Sn5Ge4Si (space group Imm2) by N12 => unit cell volume 564.8 Å³, number of atoms in the cell 20
Pt$_{7}$PdGe$_{2}$ (space group Cm, No. 8) by SCAN+rVV10 => conventional cell volume 311.2 Å³, number of atoms in the cell 20
ordered Ta$_{3.5}$Nb$_{0.5}$N$_{3}$ (space group C2/m, No. 12) by r2SCAN meta-GGA => unit cell volume 329.5 Å³, number of atoms in the cell 28, volume per atom 11.77 Å³
Fe$_{4}$NbB$_{2}$ (space group Cmmm, No. 65) by r2SCAN meta-GGA => volume of the conventional unit cell 148.0 Å³, number of formula units Z 2, volume per atom 10.57 Å³
δ′-niobium nitride by PET-MAD-S 1.6 (machine-learned potential) => conventional cell volume (Z = 2) 43.48 Å³, volume per atom 10.87 Å³
In$_{12}$Cr (space group Im$\bar{3}$, No. 204) by HSE06 hybrid DFT (remark: not the ground state) => unit cell volume (Z = 2) 663.5 Å³
InLa$_{2}$Si$_{2}$ (space group C2/m, No. 12) by r2SCAN meta-GGA => conventional cell volume 519.9 Å³, number of atoms in the cell 20
Cu$_{3}$NiN (space group Pm$\bar{3}$m, No. 221) by DFT (PBEsol) => volume of the conventional unit cell (5 atoms) 53.00 Å³